Simulation summary

DFT (LDA) predicts that LiNbO2 (P63/mmc) (+2% uniaxial strain along [11-20]) has a calculated smallest direct gap of 1.411 eV.
DD-RSH-CAM gives Si on Al's site in CuAu-ordered GaAlN2 (P-4m2) a transition level above valence band (+1/0) of 4.75 eV and a transition level below conduction band (+1/0) of 0.05 eV.
r2SCAN+U predicts that MgNiP2O7 (P-1) (at 600 K) has a lattice thermal conductivity within one 100 nm grain (a) of 2.4 W/(m K), a lattice thermal conductivity within one 100 nm grain (b) of 2.9 W/(m K) and a lattice thermal conductivity within one 100 nm grain (c) of 2.7 W/(m K).
Ziman's formula (on r2SCAN's electron-phonon coupling, with PBEsol's spin-orbit correction) gives Sc<sub>3</sub>Hf<sub>2</sub>N<sub>4</sub> (No. 12) a rise of the phonon-limited resistivity with temperature at 300 K in r2SCAN, with any correction for spin-orbit coupling of 0.446 % per K.